Task: estimate the r²SCAN with HSE06's opening result for SiO<sub>2</sub>(amorphous)/HfO<sub>2</sub>(largely crystalline) with a layer of 50% Lu–50% Pm mixed oxide (remark: a learned potential made the glass; 4f levels left out).
Answer: calculated electronic band gap of the slab model 4.921 eV

Q: What does r²SCAN with HSE06's opening give for amorphous SiO2/largely crystalline HfO2 with an oxide layer of 75% Al and 25% B (remark: a learned potential made the glass)?
A: The calculated electronic band gap of the slab model is 4.985 eV.

Task: estimate the r²SCAN with HSE06's opening result for SiO<sub>2</sub>(amorphous)/HfO<sub>2</sub>(largely crystalline) with a layer of 50% Ba–50% Rb mixed oxide (remark: a learned potential made the glass).
Answer: calculated electronic band gap of the slab model 4.207 eV

Task: estimate the r²SCAN with HSE06's opening result for amorphous SiO2/largely crystalline HfO2 with an oxide layer of 50% Ag and 50% Ba (remark: a learned potential made the glass).
Answer: calculated electronic band gap of the slab model 3.568 eV